DFT results

SrNbIr2Al in I-4m2 / r2SCAN meta-GGA / cell volume (Z = 2) 200.6 Å³ / volume per atom 20.06 Å³
Pt3Cu4Sn in P-1 / DFT (PBEsol) / unit cell volume 111.2 Å³ / number of atoms in the cell 8
Pb2TiZrO6 in I4mm / DFT (PBEsol) / cell volume 266.5 Å³ / number of formula units Z 2 / volume per atom 13.33 Å³
ScNi4Au in F-43m / r2SCAN meta-GGA / volume of the unit cell (Z = 4) 309.6 Å³
Pd3Zn23 in Pm / r2SCAN meta-GGA / unit cell volume (Z = 1) 364.0 Å³ / volume per atom 14.00 Å³
SrSn2S3 in I4/mmm / AM05 / unit-cell volume 304.8 Å³ / number of formula units Z 2
K2LiBi in Cmcm / PET-MAD-S 1.6 (machine-learned potential) / unit-cell volume 602.2 Å³ / number of atoms in the cell 16
CsSbS2 in P21/c / r²SCAN+rVV10 / cell volume V (Z = 4) 514.1 Å³
IrCuIn2 in P4/mmm / PET-OMAD-S (machine-learned potential) / conventional cell volume 66.19 Å³ / number of formula units Z 1
CsK2AsF6 in P2_1/c / r2SCAN meta-GGA / volume of the conventional unit cell 390.6 Å³ / number of formula units Z 2 / volume per atom 19.53 Å³
NaW2O6 in P4/m / r²SCAN+U / cell volume V (45 atoms) 574.2 Å³ / volume per atom 12.76 Å³
SrCd2As2 in P-3m1 / r2SCAN meta-GGA / volume of the conventional unit cell 129.8 Å³ / number of atoms in the cell 5 / volume per atom 25.96 Å³
Mg2Mn3Si5P10 in P1 / r2SCAN meta-GGA / unit cell volume (20 atoms) 402.4 Å³
Sr10Nb6O25 in P-6 / r²SCAN+rVV10 / unit cell volume (41 atoms) 705.2 Å³
Fe3P in I-4 / DFT-LDA / volume of the conventional unit cell (Z = 8) 328.0 Å³ / volume per atom 10.25 Å³
V5Ru4Pt in P4/mmm / PET-OMat-S (machine-learned potential) / cell volume 138.7 Å³ / number of atoms in the cell 10